Simulation summary

Crystal & Functional & Remark & Result \\
\hline
NaCl-type ErAs(100) on a cubic BaTe(100) substrate & r2SCAN+rVV10 with HSE06 band edges & this method failed a lab check: a barrier's change between two metals on one substrate; 4f levels left out & electron barrier 1.03 eV; hole barrier 1.01 eV \\
interface between LaSi2 and diamond(110) & r2SCAN with HSE06 band edges & this method failed its lab check & electron barrier 4.12 eV; hole barrier 1.18 eV \\
interface between HfMo2 and ZnSe(001) & r2SCAN with HSE06 band edges & this method failed its lab check & electron barrier 0.94 eV; hole barrier 1.35 eV \\
In(101)/ZnAl2O4(001) (spinel structure) interface & r2SCAN+rVV10 with HSE06 band edges & - & electron barrier 2.17 eV \\
Os on GaN(0001) & r2SCAN with HSE06 band edges & this method failed its lab check & electron barrier 1.97 eV; hole barrier 1.18 eV \\
amorphous Hf0.8Al0.2O1.9 on Si & r2SCAN with hybrid band edges & a learned potential made the glass; this method failed its lab check & electron barrier 1.448 eV; hole barrier 3.825 eV \\
Nb2CS2 contact to 1L-h-BN & r2SCAN+rVV10 with HSE06 band edges & - & electron barrier 4.577 eV; hole barrier 1.044 eV \\
Os on ZnTe(110) & r2SCAN with HSE06 band edges & this method failed a lab check: a barrier's change between two contacts on one III–V crystal; this method failed a lab check: a barrier's change between two nitrides or other such compounds on Si or Ge & electron barrier 1.87 eV; hole barrier 0.0935 eV \\
C49-TiSi2 on Si(111) & r2SCAN with HSE06 band edges & - & electron barrier 0.467 eV; hole barrier 0.652 eV \\
interface between Yb3Si5 and N-terminated diamond(110) & r2SCAN with HSE06 band edges & this method failed its lab check & electron barrier 1.83 eV; hole barrier 3.46 eV \\
amorphous Hf0.7Al0.3O1.85/GaN gate stack & r2SCAN with hybrid band edges & a learned potential made the glass; this method failed a lab check: barrier for electrons & electron barrier 2.259 eV \\
interface between Lu3Si5 and Si(001), with segregated Zn & r2SCAN with HSE06 band edges & this method failed its lab check & electron barrier 0.01 eV; hole barrier 1.10 eV \\
Mg(10-10) contact to 1L-MoS2 & r2SCAN+rVV10 with HSE06 band edges & this method failed a lab check: a barrier's change between two contacts, against spectra & electron barrier 0.363 eV; hole barrier 1.72 eV \\
Rh(001) on SiO2(110) (rutile structure) & r2SCAN+rVV10 with HSE06 band edges & - & electron barrier 3.92 eV \\